DFT results

We ran r2SCAN+U on Pu2F5 (space group C2/c) and found that its number of electrons in occupied 6d states per Pu atom is 0.8, its mean energy of the filled plutonium 6d states measured from the valence band edge is -7.94 eV, its number of electrons in occupied 5f states per Pu atom is 5.5, its mean energy of the filled plutonium 5f states measured from the valence band edge is -1.15 eV, its number of electrons in occupied 2p states per F atom is 5.5 and its mean energy of the filled fluorine 2p states measured from the valence band edge is -7.40 eV.

We ran DFT-r2SCAN on YAgAu2Al2 (space group P-3m1) and found that its number of electrons in occupied 3p states per Al atom is 2.5 and its centre of gravity of the occupied Al 3p states with respect to the Fermi energy is -3.62 eV.

When Y3Zn2Si4 (space group C2/m) is calculated with DFT-r2SCAN, the number of electrons in occupied 4d states per Y atom is 2.4, the centre of gravity of the occupied Y 4d states with respect to the Fermi energy is -2.48 eV, the number of electrons in occupied 3d states per Zn atom is 9.9, the centre of gravity of the occupied Zn 3d states with respect to the Fermi energy is -8.16 eV, the number of electrons in occupied 3p states per Si atom is 3.2 and the centre of gravity of the occupied Si 3p states with respect to the Fermi energy is -3.66 eV.

We ran r2SCAN+rVV10 on BaLaAgTeS2 (space group Cmcm) and found that its number of electrons in occupied 4d states per Ag atom is 9.8, its mean energy of the filled silver 4d states measured from the valence band edge is -4.10 eV, its number of electrons in occupied 5p states per Ba atom is 6.0, its mean energy of the filled barium 5p states measured from the valence band edge is -13.13 eV, its number of electrons in occupied 5d states per La atom is 1.8 and its number of electrons in occupied 4f states per La atom is 0.2.

When CuCoMnTe3 (space group P21/m) is calculated with r2SCAN+rVV10, the number of electrons in occupied 3d states per Cu atom is 9.7, the centre of gravity of the occupied Cu 3d states with respect to the Fermi energy is -2.80 eV, the number of electrons in occupied 3d states per Co atom is 7.8, the centre of gravity of the occupied Co 3d states with respect to the Fermi energy is -2.79 eV, the number of electrons in occupied 3d states per Mn atom is 5.5 and the centre of gravity of the occupied Mn 3d states with respect to the Fermi energy is -3.16 eV.

We ran DFT-r2SCAN on NiSbAs (space group Pmn21) and found that its number of electrons in occupied 3d states per Ni atom is 8.8, its centre of gravity of the occupied Ni 3d states with respect to the Fermi energy is -2.66 eV, its number of electrons in occupied 5s states per Sb atom is 1.7, its centre of gravity of the occupied Sb 5s states with respect to the Fermi energy is -9.54 eV, its number of electrons in occupied 5p states per Sb atom is 3.2 and its centre of gravity of the occupied Sb 5p states with respect to the Fermi energy is -3.62 eV.

When Cs3Mg2PuBr9 (space group P-3m1) is calculated with r2SCAN+U, the number of electrons in occupied 5p states per Cs atom is 6.0, the mean energy of the filled cesium 5p states measured from the valence band edge is -10.42 eV, the number of electrons in occupied 6d states per Pu atom is 1.1, the mean energy of the filled plutonium 6d states measured from the valence band edge is -5.36 eV, the number of electrons in occupied 5f states per Pu atom is 6.0 and the mean energy of the filled plutonium 5f states measured from the valence band edge is -0.37 eV.

We ran r2SCAN+U on Hg2NiPoO6 (space group R-3) and found that its number of electrons in occupied 5d states per Hg atom is 9.9, its centre of gravity of the occupied Hg 5d states with respect to the Fermi energy is -4.97 eV, its number of electrons in occupied 3d states per Ni atom is 8.1, its centre of gravity of the occupied Ni 3d states with respect to the Fermi energy is -2.72 eV, its number of electrons in occupied 6p states per Po atom is 1.4 and its centre of gravity of the occupied Po 6p states with respect to the Fermi energy is -5.15 eV.

We ran r2SCAN+rVV10 on Rb2Sc2UTe6 (space group C2/m) and found that its number of electrons in occupied 4p states per Rb atom is 6.0, its mean energy of the filled rubidium 4p states measured from the valence band edge is -11.64 eV, its number of electrons in occupied 3d states per Sc atom is 1.6, its number of electrons in occupied 6d states per U atom is 2.4, its number of electrons in occupied 5f states per U atom is 2.9 and its mean energy of the filled uranium 5f states measured from the valence band edge is -0.69 eV.

When Cs6Au2HCl3 (space group C2/m) is calculated with r2SCAN+rVV10, the number of electrons in occupied 3p states per Cl atom is 5.8 and the mean energy of the filled chlorine 3p states measured from the valence band edge is -2.46 eV.

We ran r2SCAN+U+rVV10 on KFeAuI5 (space group C2/c) and found that its number of electrons in occupied 5p states per I atom is 5.4 and its mean energy of the filled iodine 5p states measured from the valence band edge is -1.67 eV.

We ran r2SCAN+rVV10 on Rb3NaU3Se8 (space group C2/m) and found that its number of electrons in occupied 4p states per Rb atom is 6.0, its mean energy of the filled rubidium 4p states measured from the valence band edge is -11.45 eV, its number of electrons in occupied 6d states per U atom is 2.3, its number of electrons in occupied 5f states per U atom is 2.9, its mean energy of the filled uranium 5f states measured from the valence band edge is -0.87 eV and its number of electrons in occupied 4p states per Se atom is 4.6.

When pyrochlore Bi2Sn2O7 (space group Fd-3m) is calculated with DFT-r2SCAN, the number of electrons in occupied 5p states per Sn atom is 0.9, the mean energy of the filled tin 5p states measured from the valence band edge is -3.83 eV, the number of electrons in occupied 2p states per O atom is 5.0 and the mean energy of the filled oxygen 2p states measured from the valence band edge is -2.38 eV.

When Ir2InGa2 (space group I4/mmm) is calculated with DFT-r2SCAN, the number of electrons in occupied 5d states per Ir atom is 8.1, the centre of gravity of the occupied Ir 5d states with respect to the Fermi energy is -2.51 eV, the number of electrons in occupied 5s states per In atom is 1.2, the centre of gravity of the occupied In 5s states with respect to the Fermi energy is -5.75 eV, the number of electrons in occupied 5p states per In atom is 1.9 and the centre of gravity of the occupied In 5p states with respect to the Fermi energy is -3.66 eV.

We ran DFT-r2SCAN on B-type Sc2O3 and found that its number of electrons in occupied 3d states per Sc atom is 1.2, its mean energy of the filled scandium 3d states measured from the valence band edge is -2.54 eV, its number of electrons in occupied 2p states per O atom is 5.0 and its mean energy of the filled oxygen 2p states measured from the valence band edge is -2.05 eV.

When Rb2CuCdF6 (space group Cmmm) is calculated with r2SCAN+U, the number of electrons in occupied 4p states per Rb atom is 6.0, the mean energy of the filled rubidium 4p states measured from the valence band edge is -8.65 eV, the number of electrons in occupied 3d states per Cu atom is 9.1, the mean energy of the filled copper 3d states measured from the valence band edge is -3.32 eV, the number of electrons in occupied 4d states per Cd atom is 9.9 and the mean energy of the filled cadmium 4d states measured from the valence band edge is -6.40 eV.

When C22H30FeO4 (space group P-1) is calculated with r2SCAN+rVV10, the number of electrons in occupied 2p states per O atom is 4.4 and the mean energy of the filled oxygen 2p states measured from the valence band edge is -4.93 eV.

We ran DFT-r2SCAN on BeSnAsP (space group Cc) and found that its number of electrons in occupied 5s states per Sn atom is 1.3, its mean energy of the filled tin 5s states measured from the valence band edge is -7.97 eV, its number of electrons in occupied 5p states per Sn atom is 2.2, its number of electrons in occupied 4s states per As atom is 1.4, its mean energy of the filled arsenic 4s states measured from the valence band edge is -10.96 eV and its number of electrons in occupied 4p states per As atom is 3.6.

We ran r2SCAN+rVV10 on C17H13BrN4O2S (space group P-1) and found that its number of electrons in occupied 2p states per C atom is 2.7, its mean energy of the filled carbon 2p states measured from the valence band edge is -5.08 eV, its number of electrons in occupied 1s states per H atom is 0.7, its mean energy of the filled hydrogen 1s states measured from the valence band edge is -6.17 eV, its number of electrons in occupied 2p states per O atom is 4.7 and its mean energy of the filled oxygen 2p states measured from the valence band edge is -3.56 eV.

When LaCe3Y2N6 (space group C2/m) is calculated with DFT-r2SCAN, the number of electrons in occupied 5d states per La atom is 1.5, the centre of gravity of the occupied La 5d states with respect to the Fermi energy is -2.75 eV, the number of electrons in occupied 4f states per La atom is 0.2, the centre of gravity of the occupied La 4f states with respect to the Fermi energy is -2.50 eV, the number of electrons in occupied 5d states per Ce atom is 1.6 and the centre of gravity of the occupied Ce 5d states with respect to the Fermi energy is -2.98 eV.

When Hf2ON2 (space group P1) is calculated with DFT-r2SCAN, the number of electrons in occupied 5d states per Hf atom is 1.9, the mean energy of the filled hafnium 5d states measured from the valence band edge is -3.43 eV, the number of electrons in occupied 2p states per O atom is 5.0, the mean energy of the filled oxygen 2p states measured from the valence band edge is -4.19 eV, the number of electrons in occupied 2p states per N atom is 4.2 and the mean energy of the filled nitrogen 2p states measured from the valence band edge is -2.29 eV.

We ran r2SCAN+rVV10 on ordered ZnI0.5Cl1.5 (space group Pmm2) and found that its number of electrons in occupied 3d states per Zn atom is 10, its mean energy of the filled zinc 3d states measured from the valence band edge is -7.07 eV, its number of electrons in occupied 5p states per I atom is 5.5, its mean energy of the filled iodine 5p states measured from the valence band edge is -2.37 eV, its number of electrons in occupied 3p states per Cl atom is 5.7 and its mean energy of the filled chlorine 3p states measured from the valence band edge is -3.73 eV.

When C14H24Ag2F4O4S4 (space group P-1) is calculated with r2SCAN+rVV10, the number of electrons in occupied 4d states per Ag atom is 9.9, the mean energy of the filled silver 4d states measured from the valence band edge is -2.54 eV, the number of electrons in occupied 1s states per H atom is 0.7, the mean energy of the filled hydrogen 1s states measured from the valence band edge is -5.76 eV, the number of electrons in occupied 2p states per C atom is 2.8 and the mean energy of the filled carbon 2p states measured from the valence band edge is -5.70 eV.

We ran DFT-r2SCAN on Ca4PtCu (space group C2/c) and found that its number of electrons in occupied 5d states per Pt atom is 9.5, its centre of gravity of the occupied Pt 5d states with respect to the Fermi energy is -3.21 eV, its number of electrons in occupied 3d states per Cu atom is 9.9 and its centre of gravity of the occupied Cu 3d states with respect to the Fermi energy is -2.85 eV.

When Cs2RbMnF6 (space group I4/m) is calculated with r2SCAN+U, the number of electrons in occupied 5p states per Cs atom is 6.0, the mean energy of the filled cesium 5p states measured from the valence band edge is -7.19 eV, the number of electrons in occupied 4p states per Rb atom is 6.0, the mean energy of the filled rubidium 4p states measured from the valence band edge is -9.39 eV, the number of electrons in occupied 3d states per Mn atom is 4.8 and the mean energy of the filled manganese 3d states measured from the valence band edge is -3.84 eV.

We ran DFT-r2SCAN on Sc4TiAl3 (space group P4/mmm) and found that its number of electrons in occupied 3d states per Sc atom is 1.9, its centre of gravity of the occupied Sc 3d states with respect to the Fermi energy is -1.41 eV, its number of electrons in occupied 3d states per Ti atom is 2.9, its centre of gravity of the occupied Ti 3d states with respect to the Fermi energy is -0.93 eV, its number of electrons in occupied 3p states per Al atom is 2.5 and its centre of gravity of the occupied Al 3p states with respect to the Fermi energy is -2.16 eV.

When YW2Fe10 (space group Immm) is calculated with DFT-r2SCAN, the number of electrons in occupied 4d states per Y atom is 2.3, the centre of gravity of the occupied Y 4d states with respect to the Fermi energy is -2.40 eV, the number of electrons in occupied 5d states per W atom is 5.1, the centre of gravity of the occupied W 5d states with respect to the Fermi energy is -2.76 eV, the number of electrons in occupied 3d states per Fe atom is 6.7 and the centre of gravity of the occupied Fe 3d states with respect to the Fermi energy is -2.59 eV.

When La6MgAl5 (space group Cmmm) is calculated with DFT-r2SCAN, the number of electrons in occupied 5d states per La atom is 2.3, the centre of gravity of the occupied La 5d states with respect to the Fermi energy is -1.66 eV, the number of electrons in occupied 4f states per La atom is 0.1, the centre of gravity of the occupied La 4f states with respect to the Fermi energy is -0.86 eV, the number of electrons in occupied 3p states per Al atom is 2.0 and the centre of gravity of the occupied Al 3p states with respect to the Fermi energy is -1.36 eV.

When HfNb2Mo8 (space group C2/m) is calculated with DFT-r2SCAN, the number of electrons in occupied 5d states per Hf atom is 3.0, the centre of gravity of the occupied Hf 5d states with respect to the Fermi energy is -2.15 eV, the number of electrons in occupied 4d states per Nb atom is 4.2, the centre of gravity of the occupied Nb 4d states with respect to the Fermi energy is -2.25 eV, the number of electrons in occupied 4d states per Mo atom is 5.2 and the centre of gravity of the occupied Mo 4d states with respect to the Fermi energy is -2.41 eV.

We ran DFT-r2SCAN on HfZr2TiN4 (space group P2/m) and found that its number of electrons in occupied 2p states per N atom is 4.2 and its centre of gravity of the occupied N 2p states with respect to the Fermi energy is -5.45 eV.

When Ti6PdSe2 (space group P-62m) is calculated with DFT-r2SCAN, the number of electrons in occupied 3d states per Ti atom is 3.0, the centre of gravity of the occupied Ti 3d states with respect to the Fermi energy is -1.64 eV, the number of electrons in occupied 4d states per Pd atom is 9.0, the centre of gravity of the occupied Pd 4d states with respect to the Fermi energy is -4.61 eV, the number of electrons in occupied 4p states per Se atom is 4.5 and the centre of gravity of the occupied Se 4p states with respect to the Fermi energy is -5.88 eV.

We ran DFT-r2SCAN on K3Pr2PmO6 (space group C2/m) and found that its number of electrons in occupied 3p states per K atom is 6.0, its mean energy of the filled potassium 3p states measured from the valence band edge is -12.19 eV, its number of electrons in occupied 5d states per Pr atom is 1.3, its mean energy of the filled praseodymium 5d states measured from the valence band edge is -1.41 eV, its number of electrons in occupied 5d states per Pm atom is 1.3 and its mean energy of the filled promethium 5d states measured from the valence band edge is -1.40 eV.